Simulation summary

N₂PbSi [I4̄2d, #122]; DFT (PBEsol); ΔH_f -0.42 eV/atom
BaO₆PbZr₂ [Imm2, #44]; MACE-MPA-0+D3(BJ) (machine-learned potential); ΔH_f -3.05 eV/atom
La4Pt2Cu5Ag [Fmm2]; DFT (PBEsol); ΔH_f -0.43 eV/atom
YNiCu4 [P-6m2]; r2SCAN meta-GGA; ΔH_f -0.22 eV/atom
Pd₂SiZn₃ [Fd3̄m, #227]; r2SCAN meta-GGA; ΔH_f -0.36 eV/atom
Li2CaH4 [I41/amd]; r2SCAN meta-GGA; ΔH_f -0.50 eV/atom
Ca₂Ir₂Pb [Immm, #71]; PET-OMAD-S (machine-learned potential); ΔH_f -0.33 eV/atom
CaScAu4 [P4/mmm]; r2SCAN meta-GGA; ΔH_f -0.75 eV/atom
Co₃GeU₂ [P6₃/mmc, #194]; r2SCAN meta-GGA; ΔH_f -0.27 eV/atom
Bi₃Mg₄Rb [P4/mmm, #123]; HSE06 hybrid DFT (remark: doubtful: it includes the strain energy of another functional's geometry); ΔH_f -0.46 eV/atom
CdIn₄O₈Zn [R3m, #160]; r2SCAN+rVV10; ΔH_f -1.75 eV/atom
LuScNi2Al4 [C2/m], 2 + 2 superlattice; r2SCAN meta-GGA; ΔH_f -0.69 eV/atom
gamma-lithium iodate; r2SCAN meta-GGA; ΔH_f -1.00 eV/atom; vs measured: LiIO3 (P63): formation enthalpy = -122.35 kcal/mol (298 K)
copper zinc silicon selenide [I4̄2m, #121]; r2SCAN+rVV10 (remark: doubtful: it includes the strain energy of another functional's geometry); ΔH_f -0.47 eV/atom
MoSSe [Cm, #8]; rVV10; ΔH_f -0.78 eV/atom
F₆FeFrMn [Imma, #74]; r2SCAN+U; ΔH_f -2.89 eV/atom
Pd₃SiSr [Imma, #74]; r2SCAN meta-GGA; ΔH_f -0.71 eV/atom
Sn2Te3 [R-3m]; MS-B86bl (remark: doubtful: it includes the strain energy of another functional's geometry); ΔH_f -0.13 eV/atom
C₂Nb₃ [P4/mbm, #127]; SOGGA; ΔH_f -0.29 eV/atom
Se₆TaTlW₂ [P6̄2m, #189]; r2SCAN+rVV10; ΔH_f -0.68 eV/atom
Co₂NiSi₃ [P4/mmm, #123]; DFT-LDA; ΔH_f -0.49 eV/atom
Fe₂S₃V [P2₁/m, #11]; r2SCAN+rVV10; ΔH_f -0.73 eV/atom
K3SmAc2Te6 [C2/m]; r2SCAN+rVV10; ΔH_f -1.72 eV/atom
gadolinium gallium garnet [Ia3̄d, #230]; vdW-DF-cx; ΔH_f -2.63 eV/atom
F₃HO₃Si₂ [P3, #143]; r2SCAN meta-GGA; ΔH_f -2.79 eV/atom
Ga₂PSb [I4̄2d, #122]; r2SCAN meta-GGA; ΔH_f -0.34 eV/atom
AlMo₂Sb₃ [P4̄m2, #115]; rSCAN; ΔH_f 0.03 eV/atom
alpha-magnesium hydride; revPBE; ΔH_f -0.12 eV/atom; vs measured: formation enthalpy = -74 kJ/mol (298 K)
NbTi₃ [Cmcm, #63]; HSE06 hybrid DFT (remark: doubtful: it includes the strain energy of another functional's geometry); ΔH_f 0.06 eV/atom
Cd₅Mg₃Se₁₆ [P1, #1]; r2SCAN+rVV10; ΔH_f -0.67 eV/atom
GaAlO3 [R3c]; DFT (PBEsol); ΔH_f -2.55 eV/atom
Cu(BF4)2 [C2/m]; r2SCAN+U+rVV10; ΔH_f -2.68 eV/atom